First-principles data

Compound	Symmetry	System	Theory	Calculated energy band gap [eV]
Ba3Ga4O9	P-1	-	HSE	4.69
AuNaSiH<sub>6</sub>	No. 1	-	HSE	4.08
Cu<sub>2</sub>Pb<sub>2</sub>Cl<sub>7</sub>	No. 12	-	r2SCAN+rVV10	0.24
In<sub>2</sub>CoFe<sub>4</sub>	No. 166	-0.75% axial strain in the [0001] direction	PBEsol+DMFT	0.00